Calculated properties

scandium telluride ScTe3 (space group P21/m, no. 11) / r2SCAN+D4 / unit cell volume (Z = 2): 241.7 Å³
langbeinite-type Cs2Mg2Mo3O12 / r2SCAN+rVV10 / unit cell volume: 1256 Å³ / number of formula units Z: 4 / volume per atom: 16.53 Å³
yttrium hafnium phosphide YHf2P3 (space group Immm, no. 71) / r2SCAN / unit cell volume: 230.9 Å³ / number of formula units Z: 2
TaAlCSi (space group R3m, no. 160) / PET-OMat-S (machine-learned potential) / unit cell volume (hexagonal axes, Z = 3): 160.9 Å³
Pt9Al2Sn (space group P-3m1) / HISS / unit cell volume: 179.6 Å³ / number of formula units Z: 1
lead cadmium sulfide Pb4CdS5 (space group Immm, no. 71) / r2SCAN / unit cell volume: 508.0 Å³ / number of atoms in the cell: 20
Ti3Co3Ge2Si (space group P-6, no. 174) / PET-MAD-S 1.6 (machine-learned potential) / unit cell volume: 119.3 Å³ / number of formula units Z: 1 / volume per atom: 13.26 Å³
MgZnO2 (space group P4/mmm) / PBE / unit cell volume: 39.55 Å³ / number of formula units Z: 1
Mg2HfCrC2N2 (space group P63/mmc, no. 194) / r2SCAN / unit cell volume (16 atoms): 171.8 Å³ / volume per atom: 10.74 Å³
MgAlGeN3 (space group P21, no. 4) / r2SCAN / unit cell volume (72 atoms): 811.4 Å³
MnRu2Al intermetallic (space group R-3m, no. 166) / CHGNet 0.3.0 (machine-learned potential) / unit cell volume (hexagonal axes, Z = 3): 160.3 Å³ / volume per atom: 13.36 Å³
MAB phase Mo2AlB2 (space group Cmmm, no. 65) / SevenNet-l3i5 (machine-learned potential) / unit cell volume: 111.5 Å³ / number of formula units Z: 2
KZnBi intermetallic (space group P4/nmm, no. 129) / PBEsol / unit cell volume: 179.7 Å³ / number of atoms in the cell: 6 / volume per atom: 29.95 Å³
KMoOF2 (space group P4/mmm, no. 123) / r2SCAN / unit cell volume: 71.25 Å³ / number of formula units Z: 1
zinc-blende indium mononitride / PBEsol / unit cell volume (Z = 4): 123.5 Å³
lithium calcium magnesium oxide Li6CaMg2O6 (space group R-3, no. 148) / r2SCAN / unit cell volume (hexagonal axes, Z = 3): 409.9 Å³ / volume per atom: 9.110 Å³
Ba4CdSn6 intermetallic (space group P-6m2, no. 187) / r2SCAN+rVV10 / unit cell volume: 398.0 Å³ / number of formula units Z: 1 / volume per atom: 36.18 Å³
Sr3Al3Ge2TaO14 (space group P321, no. 150) / PBEsol / unit cell volume (Z = 1): 299.8 Å³
β-selenium(IV) chloride / r2SCAN / unit cell volume: 2306 Å³ / number of atoms in the cell: 80
vanadium molybdenum fluoride VMoF8 (space group P21/c, no. 14) / r2SCAN+U+rVV10 / unit cell volume (40 atoms): 555.6 Å³ / volume per atom: 13.89 Å³
yttrium scandium indium nitride YSc6InN8 (space group Pm, no. 6) / SevenNet-l3i5 (machine-learned potential) / unit cell volume: 194.4 Å³ / number of atoms in the cell: 16 / volume per atom: 12.15 Å³
MgS2 (space group P63/mmc) / r2SCAN / unit cell volume: 122.3 Å³ / number of formula units Z: 2
Au3PS3 (space group R3c) / r2SCAN / unit cell volume (hexagonal axes, Z = 6): 910.0 Å³
In5Ni intermetallic (space group P4/mmm, no. 123) / PET-OMat-S (machine-learned potential) / unit cell volume (Z = 1): 141.7 Å³